Calculations on the sodium cadmium bromide Na2CdBr4 (Cmmm) with r²SCAN+rVV10 yield a conduction-band effective mass of 0.39 m₀.
With DFT (r2SCAN), we obtain for intermetallic Mg2PdPt (I4/mmm) an elastic stiffness constant C11 of 187 GPa, an elastic stiffness constant C12 of 71.9 GPa, an elastic stiffness constant C13 of 108 GPa, an elastic stiffness constant C33 of 136 GPa, an elastic stiffness constant C44 of 77.3 GPa and an elastic stiffness constant C66 of 59.5 GPa.
With DFT-PBEsol, we obtain for ordered Cs0.5Rb0.5Br0.5I0.5 (P4/mmm) (uniaxial strain ∥ [100]: -1%) an elastic strain energy of 0.169 meV per atom and a σ_uniaxial (tensile > 0) of -0.086 GPa.
With hybrid DFT (HSE06), we obtain for the cesium zinc cobalt hydride CsZnCoH6 (P312) (at a pressure of 3 GPa) a calculated E_g (direct) of 3.803 eV and a hole effective mass (harmonic mean over directions) of 0.709 m₀.
Calculations on intermetallic La3Pd2NiSn3 (P-62m) with r²SCAN+rVV10 yield a calculated bandgap energy of 0.00 eV.
Calculations on the calcium-zinc pair (Ca_Al–Zn_Al) in α-aluminium oxide with DFT (r2SCAN) yield a complex binding energy (positive if bound) for (Ca_Al–Zn_Al) (q = 0) formed from Ca_Al (q = 0) + Zn_Al (q = 0) of 0.38 eV, a complex binding energy (positive if bound) for (Ca_Al–Zn_Al) (q = -1) formed from Ca_Al (q = -1) + Zn_Al (q = 0) of 0.22 eV and a complex binding energy (positive if bound) for (Ca_Al–Zn_Al) (q = -2) formed from Ca_Al (q = -1) + Zn_Al (q = -1) of -0.45 eV.
With r²SCAN + SOC, we obtain for CuPSe4 (C2/c) (remark: The undoped crystal's own electrons and holes change the coefficient by 10 μV/K or more up to 10¹⁸ per cm³ at 600 K and up to 10²⁰ at 900 K, and the second set's often at heavier doping and lower temperature too. Those values, of which some even have their sign reversed, hang on the gap, and on giving electrons and holes the same relaxation time. r2SCAN usually makes a gap too narrow. HSE06 gives these bands a gap of 1.24 eV) a S_undoped(600 K) with DOS scattering of -490 μV K⁻¹ and a S_undoped(900 K) with DOS scattering of -359 μV K⁻¹.
With r²SCAN+rVV10, we obtain for cubic Ca(111) on top of trigonal CaIr2P2(0001) a shortest nearest-neighbour distance across the interface of 2.64 angstrom and an interfacial dipole energy of -1.07 eV.
Calculations on the terbium rhenium boride Tb3ReB7 (Cmcm) with DFT (r2SCAN) yield an unscreened Drude plasma energy of 1.83 eV, a smallest eigenvalue of the unscreened plasma frequency tensor of 1.56 eV, a lowest bulk plasmon energy of 18.76 eV, an opaque-surface solar absorptance α_sol of 57 %, a luminous transmittance of a 10 nm thick film of 32 % and a width of the hyperbolic frequency range of 0.00 eV.
Calculations on RbBiGeS4 (P21/c) with optB86b-vdW yield an a-axis length of 6.579 angstrom, a lattice parameter b of 6.777 angstrom, a c-axis lattice parameter of 17.813 angstrom and a β angle of 108.44 degrees.
Calculations on intermetallic Rh2AuZn3 (P4/mmm) with DFT (r2SCAN) yield a CIE 1976 lightness of 81, an a* of 0.00, a b* of 5 and a chroma C* of 5.
Calculations on the yttrium rhodium silicide Y2Rh2Si (C2/c) with DFT (r2SCAN) yield an EFG V_zz (Y) of 7.39 ×10²¹ V/m², an asymmetry parameter of the electric field gradient at Y of 0.91, an EFG V_zz (Rh) of 14.1 ×10²¹ V/m², an asymmetry parameter of the electric field gradient at Rh of 0.92, an EFG V_zz (Si) of -2.61 ×10²¹ V/m² and an asymmetry parameter of the electric field gradient at Si of 0.04.
Calculations on the bismuth magnesium hafnium oxide Bi2MgHfO6 (P21/c) with DFT (r2SCAN) yield a Bi a-axis RMS displacement at 298 K of 0.079 angstrom, an rms displacement of Bi along the b axis at 298 K of 0.082 angstrom, a square root of the c-axis mean-square displacement (MSD) of Bi at 298 K of 0.092 angstrom, a Mg a-axis RMS displacement at 298 K of 0.078 angstrom, an rms displacement of Mg along the b axis at 298 K of 0.080 angstrom and a square root of the c-axis mean-square displacement (MSD) of Mg at 298 K of 0.075 angstrom.
With DFT (r2SCAN), we obtain for the phosphorus-vacancy pair (P_Si–V_Si) in zinc-blende Si0.5Ge0.5 (ordered alloy phase) (remark: P_Si–v_Si(-2) can rearrange into a lower defect; P_Si–v_Si(-3) can rearrange into a lower defect; P_Si–v_Si can rearrange into a lower defect) an ε(-2/-3) − E_v of 0.86 eV.
With r²SCAN+rVV10, we obtain for melt-quenched amorphous Al0.5Si0.39Mg0.11O1.64 (remark: a learned potential made the glass) a density of 2.798 g/cc, an E-modulus of 108.492 GPa, a cation coordination number (mean) of 4.298, a bond length averaged over all bonds of 1.768 angstrom and a formation energy E_f of -3.073 eV per atom.
With SOGGA11, we obtain for K2TeBr4I2 (I4/m) a Debye temperature from elastic wave velocities of 98.31 K.
Calculations on a-Hf0.8B0.2O1.16N0.5 on a GaN substrate with r²SCAN with hybrid band edges (remark: a learned potential made the glass) yield a hole injection barrier of 0.09 eV.
Calculations on SrY3(BO3)4 (R32) with DFT (r2SCAN) (remark: metallic, and in good metals electrons carry most of the heat) yield a B/G ratio of 3.75, a speed of sound (longitudinal) of 6.40 km/s, a transverse sound velocity of 2.84 km/s, an average elastic wave velocity v_m of 3.21 km/s, a Debye temperature of 407 K and a glass limit of κ_lat of 1.2 W/(m K).
Calculations on Ni2FeGe (P4/mmm) with DFT (r2SCAN) yield an atomic volume of 11.6 A^3/atom.
Calculations on the (10-10) facet of intermetallic TmIrSn (P-62m) with DFT (r2SCAN) yield a workfunction of 3.72 eV.
With DFT (r2SCAN), we obtain for RbPdIO6 (P312) a calculated min. direct gap of 2.05 eV and a bandgap calculated with spin–orbit coupling (SOC) of 2.00 eV.
With r²SCAN+U, we obtain for Fe2V3Sb(PO4)6 (P1) an electron effective mass m_n* (density of states) of 8.8 m₀, an electron effective density of states (Nc) at 300 K of 6.6e+20 cm⁻³, an energy distance to the next-lowest conduction band with the same spin orientation of 0.12 eV, a separation between E_c↑ and E_c↓ of 0.12 eV, an effective hole mass for density of states calculations of 12 m₀ and an effective density of states in the valence band at 300 K of 9.8e+20 cm⁻³.
With mTASK, we obtain for intermetallic SrLiBi (P63/mmc) a calculated E_g (direct) of 2.354 eV.
Calculations on rubidium iron tetrafluoride (P4/mbm) with hybrid DFT (HSE06) yield a highest Fe on-site moment magnitude within atom-centered spheres of 4.07 μB and a highest F on-site moment magnitude within atom-centered spheres of 0.11 μB.